At the r²SCAN level, Rh3ErB2 (space group #191) shows a resistivity × MFP, worst axis of 30.6 ×10⁻¹⁶ Ω m².
According to r²SCAN, CrB-type GaLa has a resistivity × MFP, worst axis of 40.6 ×10⁻¹⁶ Ω m² and a spin polarization of the current of 16 %.
At the r²SCAN level, CuZr3S (space group #63) shows a resistivity × MFP, worst axis of 26.5 ×10⁻¹⁶ Ω m².
At the r²SCAN level, Pt2IrBa6 (space group #148) shows a resistivity × MFP, worst axis of 50.3 ×10⁻¹⁶ Ω m².
At the r²SCAN level, PdMgSc (space group #107) shows a resistivity × MFP, worst axis of 51.1 ×10⁻¹⁶ Ω m².
At the r²SCAN level, Sn2CuPt9 (space group #123) shows a resistivity × MFP, worst axis of 21.3 ×10⁻¹⁶ Ω m².
At the r²SCAN level, AlZnPd6 (space group #123) shows a resistivity × MFP, worst axis of 9.08 ×10⁻¹⁶ Ω m².
According to r²SCAN, V3HfC2As2 (space group #156) has a resistivity × MFP, worst axis of 21.9 ×10⁻¹⁶ Ω m².
At the r²SCAN level, Pt2ScCa2 (space group #15) shows a resistivity × MFP, worst axis of 32.6 ×10⁻¹⁶ Ω m².
At the r²SCAN level, Sn3Ti4Sc2C3 (space group #15) shows a resistivity × MFP, worst axis of 38.5 ×10⁻¹⁶ Ω m².
At the r²SCAN level, Ga2CrHf6 (space group #189) shows a resistivity × MFP, worst axis of 38.9 ×10⁻¹⁶ Ω m².
According to r²SCAN, La3Co2 (space group R-3c) has a resistivity × MFP, worst axis of 30.2 ×10⁻¹⁶ Ω m².
At the r²SCAN level, In6SbO12 (space group R-3) shows a resistivity × MFP, worst axis of 129 ×10⁻¹⁶ Ω m² and a spin polarization of the current of -100 %.
According to r²SCAN, Pt3Rh3Ta2 (space group #47) has a resistivity × MFP, worst axis of 20.6 ×10⁻¹⁶ Ω m².
According to r²SCAN+rVV10, Pt2PoSe3 (space group #12) has a resistivity × MFP, worst axis of 265 ×10⁻¹⁶ Ω m².
At the r²SCAN+rVV10 level, SrAgMnTe3 (space group P21/m) shows a resistivity × MFP, worst axis of 58.6 ×10⁻¹⁶ Ω m² and a spin polarization of the current of 91 %.